Formula  Symmetry  Method  Result
AgRbCl2  P-3m1  GGA-PBEsol  cell volume 104.6 Å³; number of atoms in the cell 4
Bi3Ag4Cd4Sb  I4mm  LDA  cell volume V (24 atoms) 534.4 Å³
Pt4Ti4SiGe3  P-43m  MACE-MPA-0 (machine-learned potential)  unit cell volume 213.1 Å³; number of atoms in the cell 12; volume per atom 17.75 Å³
Ag2SbS3  Imm2  MACE-MPA-0 (machine-learned potential)  unit cell volume (12 atoms) 296.4 Å³
In2GaAlSe6  R3  PET-MAD-S 1.6 (machine-learned potential)  volume of the unit cell (hexagonal axes) 699.6 Å³; number of formula units Z 3
Cs4I3Br  Im-3m  PET-OMat-S+D3(BJ) (machine-learned potential)  conventional cell volume 735.4 Å³; number of atoms in the cell 16
Zn3(BO3)F3  P63/m  r²SCAN  unit cell volume (Z = 2) 215.8 Å³
C5H12MgN2O9  P-1  r²SCAN+rVV10  unit cell volume (Z = 2) 498.8 Å³
Ba2Au6Tl5In  Pm  r²SCAN  unit cell volume (Z = 1) 365.4 Å³
Ca2PtSn  P4/mmm  PET-OMAD-S (machine-learned potential)  conventional cell volume 93.80 Å³; number of formula units Z 1; volume per atom 23.45 Å³
β-Si3N4  -  GGA-PBE  conventional cell volume 148.7 Å³; number of atoms in the cell 14
Ag2Ba4O  P2_1/m  r²SCAN  unit cell volume (Z = 2) 556.9 Å³
Ni5LaSb3  Cmcm  GGA-PBEsol  volume of the unit cell 618.5 Å³; number of atoms in the cell 36; volume per atom 17.18 Å³
anatase TiO2  I41/amd  GGA-PBEsol  unit-cell volume (Z = 4) 136.0 Å³
Nb2Ni2Be15  R-3m  r²SCAN  conventional cell volume (hexagonal axes) 517.6 Å³; number of formula units Z 3
Ga2Tl2Se3Te  P3m1  PBE+D3(BJ)  conventional cell volume 230.5 Å³; number of formula units Z 1; volume per atom 28.82 Å³
AlCsTe2  Ama2  GGA-PBEsol  cell volume (Z = 4) 705.4 Å³; volume per atom 44.09 Å³
Ni2ZnIn  Fm-3m  GGA-PBEsol  unit cell volume 211.5 Å³; number of formula units Z 4
Bi2Yb4O  I4/mmm  HSE  volume of the conventional unit cell (Z = 2) 353.2 Å³
YLaSb  P4/nmm  SevenNet-l3i5 (machine-learned potential)  unit-cell volume (Z = 2) 185.8 Å³
Zn2Au2CaBa  C2/m  GGA-PBEsol  volume of the conventional unit cell 283.9 Å³; number of atoms in the cell 12
TlAcTe2  Fm-3m  r²SCAN+rVV10  unit cell volume 530.4 Å³; number of atoms in the cell 16; volume per atom 33.15 Å³
CSiO4  F-43m  GGA-PBE  unit cell volume (Z = 4) 325.1 Å³; volume per atom 13.54 Å³
PdPtTi6  P4/mmm  GGA-PBE  conventional cell volume 130.6 Å³; number of atoms in the cell 8
ZnMn  Pm-3m  GGA-PBEsol  unit-cell volume 25.32 Å³; number of formula units Z 1; volume per atom 12.66 Å³
rutile HfO2  P42/mnm  GGA-PBEsol  conventional cell volume (Z = 2) 74.02 Å³
AlPtRhMn  F-43m  GGA-PBEsol  cell volume 220.4 Å³; number of atoms in the cell 16
Ni4VNb3  I4mm  GGA-PBEsol  unit cell volume 216.4 Å³; number of formula units Z 2; volume per atom 13.53 Å³
CuCeGeH  P-3m1  SevenNet-l3i5+D3(BJ) (machine-learned potential)  cell volume V (Z = 2) 123.0 Å³; volume per atom 15.37 Å³
cristobalite-type GeO2  P4_12_12  LDA  cell volume (Z = 4) 163.7 Å³
Cu22Yb6Li  Fm-3m  r²SCAN  unit-cell volume (Z = 4) 1760 Å³
Bi3TeS2  P-3m1  r²SCAN+D3(BJ)  unit-cell volume (12 atoms) 359.9 Å³